Cr2Sc2O7 in No. 12 / r²SCAN+U shifted to the HSE06 gap / principal refractive index at 589 nm (axis inclined 27° to c): 2.09 / n(589 nm) at 12° from the b axis: 2.13 / 589 nm refractive index along an indicatrix axis inclined at 15° to a: 2.25